We ran PET-OMat-S (machine-learned potential) on monoclinic MgYGaSnN4 (space group Pm, no. 6) and found that its unit cell volume is 117.0 Å³ and its number of atoms in the cell is 8.
When hexagonal CaRhP (space group P63/mmc, no. 194) is calculated with r²SCAN, the unit cell volume (Z = 2) is 116.9 Å³.
When tetragonal Sr2NbSnO6 (space group P4/mmm, no. 123) is calculated with CHGNet 0.3.0 (machine-learned potential), the unit cell volume is 138.0 Å³ and the number of formula units Z is 1.
When LaAsTe (space group P21/m) is calculated with r²SCAN+D4, the unit cell volume (6 atoms) is 173.2 Å³.
When trigonal Fe3Al2Ge (space group P-3m1, no. 164) is calculated with PBEsol, the unit cell volume (Z = 1) is 68.38 Å³ and the volume per atom is 11.40 Å³.
We ran HSE06 on tetragonal Ta3W2Ru (space group P4/mmm, no. 123) and found that its unit cell volume is 98.43 Å³ and its number of atoms in the cell is 6.
When orthorhombic YNbN2O (space group Pmc21, no. 26) is calculated with HSE06, the unit cell volume (Z = 2) is 129.1 Å³ and the volume per atom is 12.91 Å³.
We ran r²SCAN+rVV10 on rhombohedral Ba2CuO2Br (space group R-3m, no. 166) and found that its unit cell volume (hexagonal axes, 18 atoms) is 461.9 Å³.
When tetragonal VMo4AlB2 (space group I4/mcm, no. 140) is calculated with r²SCAN, the unit cell volume is 400.0 Å³ and the number of atoms in the cell is 32.
We ran PBE+U on rhombohedral Ni3PO4F3 (space group R3, no. 146) and found that its unit cell volume (hexagonal axes) is 489.7 Å³ and its number of formula units Z is 3.
When monoclinic Rb3NpF7 (space group Cm, no. 8) is calculated with r²SCAN+U, the unit cell volume (22 atoms) is 471.2 Å³.
We ran SevenNet-0+D3(BJ) (machine-learned potential) on Bi4Sb2Te9 (space group C2/m) and found that its unit cell volume is 984.6 Å³, its number of formula units Z is 2 and its volume per atom is 32.82 Å³.
We ran r²SCAN+D4 on rhombohedral Ta6Nb7Te26 (space group R-3c, no. 167) and found that its unit cell volume (hexagonal axes) is 6816 Å³ and its number of formula units Z is 6.
We ran r²SCAN on cubic ScZrCo2 (space group Fm-3m, no. 225) and found that its unit cell volume (Z = 4) is 255.8 Å³.
We ran PBE on WC (space group P63mc) and found that its unit cell volume is 50.74 Å³ and its number of atoms in the cell is 4.
We ran PBEsol on RhNi3 (space group P63/mmc) and found that its unit cell volume (Z = 2) is 91.10 Å³ and its volume per atom is 11.39 Å³.